Sc3InO (space group Pm-3m) | r2SCAN | energy above hull 0.0 meV/atom | cohesive energy 5.08 eV/atom | states at Fermi level 0.65 per eV per atom | unenhanced Sommerfeld coefficient 7.65 mJ/(mol K²) | density 5.06 g/cm³